Computed values

r2SCAN+U gives monoclinic MnTeO₃ (Cc) a unit cell volume (20 atoms) of 312.8 Å³.